Simulation summary

We ran r²SCAN+SOC on Sn$_2$Hg$_2$Sr (space group C2/m, monoclinic) (remark: The undoped crystal's own electrons and holes change the coefficient by 10 μV/K or more up to 10²¹ per cm³ at 300 K, up to 10²¹ at 600 K and up to 10²¹ at 900 K, and the second set's often at heavier doping and lower temperature too. Those values, of which some even have their sign reversed, hang on the overlap, and on giving electrons and holes the same relaxation time. r2SCAN can close a real gap) and found that its intrinsic conductivity per relaxation time σ/τ at room temperature along the least conductive axis is 100 ×10¹⁸ per Ω m s, its intrinsic conductivity per relaxation time σ/τ at 600 K along the least conductive axis is 100 ×10¹⁸ per Ω m s and its intrinsic conductivity per relaxation time σ/τ at 900 K along the least conductive axis is 100 ×10¹⁸ per Ω m s.
When MgBi$_4$Te$_7$ (space group P$\bar{3}$m1, trigonal) (at 300 K) is calculated with r²SCAN+rVV10, the frequency ω at which the normalized cumulative κ$_L$ reaches 50% is 26 1/cm and the frequency ω at which the normalized cumulative κ$_L$ reaches 90% is 79 1/cm.
We ran r²SCAN+rVV10 with HSE06 band edges on a calcium monovacancy (V$_{Ca}$) in ZnCaBaP$_2$ (space group Cmc2$_1$, orthorhombic) (remark: further charges may be stable) and found that its transition level (+2/0) above E$_v$ is 0.10 eV, its transition level (+2/0) below E$_c$ is 1.10 eV, its transition level (0/−2) above E$_v$ is 0.24 eV and its transition level (0/−2) below E$_c$ is 0.95 eV.
We ran r2SCAN on Sc4AsSe2 (space group Cmcm) and found that its ΔE$_f$ is -1.45 eV atom⁻¹.
We ran r²SCAN+rVV10 with HSE06 band edges on V(100)/1L-ZrSe$_2$ (remark: the sheet didn't stay whole; this method failed a lab check: a barrier's change between two contacts, against spectra) and found that its Φ$_{Bn}$ is 0.434 eV and its Φ$_{Bp}$ is 0.608 eV.
When C13H15NO (space group P-1) is calculated with r²SCAN+rVV10, the hole effective mass along a direction 18° from [1$\bar{1}$1] is 4.1 m_0, the hole effective mass along a direction 8° from [110] is 14 m_0 and the hole effective mass along a direction 15° from [1$\bar{1}$$\bar{1}$] is 35 m_0.
When MoSi2-type PdTi$_2$ (-0.75% biaxial strain in the (110) plane) is calculated with r²SCAN+rVV10, the calculated energy band gap is 0.00 eV.
When the (0001) Ni$_3$PtCo$_2$ surface (space group R$\bar{3}$m, rhombohedral) (12.4 Å film) is calculated with PBEsol, the magnetic moment per atom is 1.00 Bohr magnetons per atom.
When K3Al2P3 (space group P21/m) is calculated with r²SCAN+rVV10, the V$_{zz}$ at the Al nucleus is -2.07 ×10²¹ V/m², the η$_Q$(Al) is 0.65, the Al quadrupolar coupling constant C$_Q$ (absolute value) is 7.34 MHz and the highest nuclear quadrupole resonance frequency of aluminum is 2.06 MHz.
When CuRh$_3$Ir (space group Cm, monoclinic) is calculated with r2SCAN, the density of states within about 0.4 eV of the Fermi energy is 1.105 states/eV per atom and the maximum phonon frequency at Γ (simulation cell) is 223.7 1/cm.
When holes in NiPt$_2$Ge (space group Fmmm, orthorhombic) is calculated with r²SCAN+SOC (remark: The undoped crystal's own electrons and holes change the coefficient by 10 μV/K or more up to 10²¹ per cm³ at 300 K, up to 10²¹ at 600 K and up to 10²¹ at 900 K, and the second set's often at heavier doping and lower temperature too. Those values, of which some even have their sign reversed, hang on the overlap, and on giving electrons and holes the same relaxation time. HSE06 gives these bands no gap), the thermoelectric power (TEP) at 600 K with doping of 1e+18 per cubic centimetre is 19 μV K⁻¹, the thermoelectric power (TEP) at 600 K with doping of 1e+19 per cubic centimetre is 20 μV K⁻¹, the thermoelectric power (TEP) at 600 K with doping of 1e+20 per cubic centimetre is 24 μV K⁻¹ and the thermoelectric power (TEP) at 600 K with doping of 1e+21 per cubic centimetre is 50 μV K⁻¹.
We ran r2SCAN on a self-trapped hole in chalcopyrite ZnSiAs$_2$ (remark: no self-trapped carrier was found) and found that its polaron stabilization energy is 0.00 eV.